Computed values

- PbSe (space group No. 63), holes in the valence band: r²SCAN + spin-orbit coupling (remark: The undoped crystal's own electrons and holes change the coefficient by 10 μV/K or more up to 10¹⁹ per cm³ at 900 K, and the second set's often at heavier doping and lower temperature too. Those values hang on the gap, and on giving electrons and holes the same relaxation time. r2SCAN usually makes a gap too narrow. HSE06 gives these bands a gap of 0.88 eV) peak relaxation-time-normalized power factor at 300 K 21 ×10¹⁰ W/(m K² s), peak relaxation-time-normalized power factor at 600 K 52 ×10¹⁰ W/(m K² s), peak relaxation-time-normalized power factor at 900 K 97 ×10¹⁰ W/(m K² s)
- BaCuSeF (space group No. 129): r2SCAN (remark: has imaginary modes) most negative phonon frequency -9 1/cm, maximum phonon frequency 355 1/cm, frequency of the highest longitudinal optical (LO) mode at the Γ point 355 1/cm
- Cu11MnSiO4(PO4)3 (space group No. 6): r2SCAN crystallographic density Dx 5.06 g/cm³, decomposition energy ΔEd (compound minus competing phases) 125 meV per atom, cohesive energy of the solid 4.69 eV/atom
- K2OsBr6 (space group No. 12), (1 1 0) slab, slab thickness = 5.9 Å: mBEEF maximum site-projected spin moment 1.577 Bohr magnetons
- RhTeCl (space group No. 12): r²SCAN and r²SCAN+rVV10 highest longitudinal-optic (LO) polar mode frequency 258 1/cm
- Ca4Pt2FeNiN2 (space group No. 139): PBEsol wavenumber of the lowest-lying optical phonon at the Brillouin zone centre (negative if imaginary) 33.79 1/cm
- Ca6N2Se3 (space group No. 167), temperature: 300 K: r2SCAN lattice thermal conductivity (κl) along [100] 2.2 W m⁻¹ K⁻¹, lattice thermal conductivity κl in the b direction 2.2 W m⁻¹ K⁻¹, phonon thermal conductivity parallel to c 3.6 W m⁻¹ K⁻¹
- RbZnBP2O8 (space group No. 2), temperature: 600 K: r2SCAN 50% thermal conductivity accumulation frequency 50 1/cm, 90% thermal conductivity accumulation frequency 700 1/cm